{"compound": "Fe3IrP8", "space_group": "P2/m", "method": "r2SCAN", "unit cell volume (12 atoms) [Å³]": 159.1, "volume per atom [Å³]": 13.26}
{"compound": "ordered In0.8Al0.2Sb0.8As0.2", "space_group": "R3m", "method": "SG4", "unit cell volume (hexagonal axes) [Å³]": 962.6, "number of atoms in the cell": 30}
{"compound": "Ba4Hg3Ga", "space_group": "Pmm2", "method": "HSE03", "unit cell volume [Å³]": 306.1, "number of atoms in the cell": 8}
{"compound": "La2FeCuN", "space_group": "P4/mmm", "method": "r2SCAN", "unit cell volume (5 atoms) [Å³]": 100.9, "volume per atom [Å³]": 20.18}
{"compound": "Li3Cd2In3", "space_group": "Immm", "method": "r²SCAN+rVV10", "unit cell volume [Å³]": 321.6, "number of atoms in the cell": 16, "volume per atom [Å³]": 20.10}
{"compound": "Co2TeSe", "space_group": "P4mm", "method": "r²SCAN+rVV10", "unit cell volume [Å³]": 80.28, "number of formula units Z": 1}
{"compound": "VCu3P2", "space_group": "P4/nmm", "method": "r²SCAN+rVV10", "unit cell volume [Å³]": 162.7, "number of formula units Z": 2}
{"compound": "K3CuC4", "space_group": "Pbam", "method": "r2SCAN", "unit cell volume (16 atoms) [Å³]": 381.1}
{"compound": "ordered Hf3Co2Si1.5Ge1.5", "space_group": "Amm2", "method": "r2SCAN", "unit cell volume [Å³]": 491.7, "number of atoms in the cell": 32}
{"compound": "Na2SrVO(PO4)2", "space_group": "Pnma", "method": "r²SCAN+U", "unit cell volume [Å³]": 722.4, "number of atoms in the cell": 60}
{"compound": "TiNbAl6", "space_group": "Cmme", "method": "r2SCAN", "unit cell volume (32 atoms) [Å³]": 501.7}
{"compound": "Mg2Y6N", "space_group": "Fm-3m", "method": "r2SCAN", "unit cell volume [Å³]": 967.8, "number of atoms in the cell": 36}
{"compound": "SnGe4SeTe4", "space_group": "R3m", "method": "PET-MAD-S 1.6 (machine-learned potential)", "unit cell volume (hexagonal axes, 30 atoms) [Å³]": 843.4}
{"compound": "bcc indium", "method": "PET-OMat-S (machine-learned potential)", "unit cell volume (2 atoms) [Å³]": 55.31}
{"compound": "KTcCl6", "space_group": "R-3m", "method": "PET-MAD-S 1.6 (machine-learned potential)", "unit cell volume (hexagonal axes) [Å³]": 621.7, "number of formula units Z": 3, "volume per atom [Å³]": 25.90}
{"compound": "NbS2ICl", "space_group": "P-1", "method": "vdW-DF-cx", "unit cell volume (Z = 2) [Å³]": 247.3, "volume per atom [Å³]": 24.73}